Formula; Space group; Case; experiment; Functional; Remark; Result
Nb14MoGa; P4/mmm; -; -; r2SCAN; -; "permittivity at 633 nm (ε1) -11; permittivity at 633 nm (ε2) 24"
Ca₂Ni₄RhSb₃; P4̄m2; -; -; r2SCAN; -; "electrons per atom (filled shells, Sb 5p) 4.0; band centre from the Fermi level (filled shells, Sb 5p) -3.80 eV"
AlNb₃O₆; R3m; -; -; r2SCAN; the magnetic order is undecided; magnetic moment 0.00 μB per atom
3C-SiC (110); -; SiC-terminated, with SiC beneath, from the bulk band edges; SiC (cubic, F-43m): surface electron affinity 4 eV (300 K, electron photoemission); r2SCAN; -; surface electron affinity 4.48 eV
amorphous Ge35As30S35; -; -; -; r2SCAN+rVV10; a learned potential made the glass; "harmonic heat capacity (100 K) 0.245 J/(g K); harmonic heat capacity (150 K) 0.314 J/(g K); harmonic heat capacity (200 K) 0.352 J/(g K); harmonic heat capacity (250 K) 0.374 J/(g K); harmonic heat capacity (300 K) 0.387 J/(g K); harmonic heat capacity (400 K) 0.401 J/(g K)"
FeTiSbO6; P42nm; -; -; r2SCAN+U; -; "rms displacement along one axis at 298 K (Fe) 0.064 Å; rms displacement along one axis at 298 K (Ti) 0.062 Å; rms displacement along one axis at 298 K (Sb) 0.052 Å; rms displacement along one axis at 298 K (O) 0.071 Å"
Ag; -; Pd–vacancy pair moving on the Ag sublattice; Ag (Fm-3m): activation energy of diffusion 2.46 eV (for Pd, at 0.82-0.98 of melting point); r2SCAN; -; "migration barrier (in all three dimensions) 1.01 eV; top of the highest hop in which the guest moves 1.01 eV; activation energy of diffusion 1.87 eV; vacancy formation energy 0.86 eV; solute-vacancy binding energy (positive if they attract) 0.00 eV"
Li₄InAsO₆; C2; vacant O site, Wyckoff 4c, x = 0.22, y = 0.15, z = 0.28; -; r2SCAN with HSE06 band edges; further charges may be stable; "unpaired electrons (charge +2) 0.00; unpaired electrons (charge 0) 0.00; unpaired electrons (charge -1) 1; unpaired electrons (charge -2) 0.00"
TbCrO₄; I4₁/a; -; -; r2SCAN+U; "4f levels left out; 4f moments left out"; "gap slope with pressure -2.7 meV/GPa; computed gap slope with log volume 0.42 eV; computed least direct gap slope with log volume 0.06 eV; log moment slope with log volume 0.31; hydrostatic bulk modulus 159 GPa"
V2O5; C2/m; -; V2O5 (Pmmn): formation enthalpy -370.6 kcal/mol, or -2.296 eV/atom (298.15 K); r2SCAN+rVV10; -; formation energy -2.49 eV per atom
Kurrol's salt (NaPO₃); P2₁/c; -; -; r2SCAN; -; "electron density of states mass 0.53 m_e; effective density of conduction states at 300 K 9.6e+18 per cm³; distance to the next conduction band 1.10 eV; hole mass 23 m_e; hole density of states mass 15 m_e; effective density of valence states at 300 K 1.5e+21 per cm³"
L12 Mn3Ir; Pm-3m; -; -; r2SCAN; -; volume 13.9 Å³ per atom
ScMgB₄; Immm; -; -; r2SCAN; -; volume 9.8 Å³ per atom
Ti₃NbC₂; R3̄m; B interstitial defect; -; LDA; -; "binding energy of one added B atom 1.09 eV; volume that one added B atom takes up 7.8 Å³; change of the cell's net moment with one B atom added 0.00 μB"
Mg2ZnCdPt2O8; Imm2; +1% uniaxial strain along [010]; -; HSE06; -; computed smallest direct gap 2.719 eV
Ir₃Si; I4/mcm; -; -; r2SCAN; -; "mean phonon frequency (Ir) 146 cm-1; mean phonon frequency (Si) 307 cm-1"